DFT results

[r²SCAN] Ho-Cu-Ag-In compound HoCuAgIn [P4/nmm, no. 129]: formation energy = -0.39 eV per atom
[r²SCAN+rVV10] Ag4CuI4Br [I-4]: formation energy = -0.25 eV per atom
[GGA-PBEsol] NaCuHgTe2 [P-4m2]: formation energy = -0.17 eV per atom
[GGA-PBEsol] K₂TlAsS₃ [P2₁3, no. 198]: formation energy = -0.74 eV per atom
[PET-MAD-S 1.6 (machine-learned potential)] Mg-Cd compound Mg₂Cd [Fm3̄m, no. 225]: formation energy = 0.06 eV per atom
[r²SCAN+rVV10] HNO₃ [Cmc2₁, no. 36]: formation energy = -0.48 eV per atom
[GGA-PBE] palladium indium bismuth selenide Pd₃InBiSe₂ [R3̄m, no. 166]: formation energy = -0.38 eV per atom
[GGA-PBEsol] ordered InP₀.₅Sb₀.₅ [R3̄m, no. 166]: formation energy = -0.01 eV per atom
[GGA-PBE] sodium calcium tantalum oxide Na₂Ca₃Ta₂O₉ [R32, no. 155]: formation energy = -2.73 eV per atom
[r²SCAN+rVV10] potassium cadmium bromide K₂Cd₃Br₈ [R3̄m, no. 166]: formation energy = -1.32 eV per atom
[r²SCAN+U] lithium molybdenum oxide LiMoO₂ [P1̄, no. 2], non-spin-polarized: formation energy = -1.93 eV per atom
[r²SCAN+rVV10] Hf₃Ge₂SiTe₃ [Pmmn, no. 59]: formation energy = -0.79 eV per atom
[r²SCAN] CaZnNI [P6₃mc, no. 186]: formation energy = -0.70 eV per atom
[GGA-PBE] Hf₂CO [P3̄m1, no. 164]: formation energy = -1.68 eV per atom
[r²SCAN] sodium niobium sulfide NaNbS₆ [Cc, no. 9]: formation energy = -0.77 eV per atom
[r²SCAN+D4] thorium telluride ThTe₂ [P4/nmm, no. 129]: formation energy = -1.31 eV per atom
[GGA-PBE] Ti-Ga compound Ti₅Ga₄ [P6₃/mcm, no. 193]: formation energy = -0.44 eV per atom
[r²SCAN] lithium palladium lead germanide Li₄Pd₂PbGe [I4̄2d, no. 122]: formation energy = -0.51 eV per atom
[HSE06+D3] tin fluoride SnF₂ [C2/c, no. 15]: formation energy = -2.29 eV per atom; vs measured: SnF2 (monoclinic, C2/c): formation enthalpy = -649 kJ/mol
[r²SCAN] rock-salt ErS: formation energy = -2.22 eV per atom
[GGA-PBE] plutonium ruthenium boride PuRuB₂ [Pnma, no. 62]: formation energy = -0.45 eV per atom
[r²SCAN] sodium iron zinc arsenide NaFe₂Zn₂As₃ [P2/c, no. 13]: formation energy = -0.26 eV per atom
[r²SCAN] Li-Pd-Sn compound Li₂PdSn [F4̄3m, no. 216]: formation energy = -0.59 eV per atom
[r²SCAN] ZrBeB [P63/mmc]: formation energy = -0.63 eV per atom
[HSE06] fluorite ThO₂: formation energy = -4.03 eV per atom; vs measured: formation enthalpy = -293.2 kcal/mol, or -4.238 eV/atom (face-centered cubic, 298 K)
[GGA-PBEsol] tantalum vanadium nitride Ta₂VN₃ [P6̄m2, no. 187]: formation energy = -1.32 eV per atom
[r²SCAN+rVV10] TlAlS2 [C2/c]: formation energy = -1.04 eV per atom
[r²SCAN] ordered Na₀.₅Li₂.₅BN₂ [P2₁, no. 4]: formation energy = -0.89 eV per atom
[r²SCAN+U] Y2Mn4O7 [C2/m]: formation energy = -2.66 eV per atom
[r²SCAN] Sc-Pd-Be compound ScPd₃Be [Pm3̄m, no. 221]: formation energy = -0.56 eV per atom
[r²SCAN+D4] Hg5Al2Cl8 [P-1]: formation energy = -1.18 eV per atom
[r²SCAN+rVV10] lead hafnium oxide PbHfO₃ [P4mm, no. 99]: formation energy = -2.80 eV per atom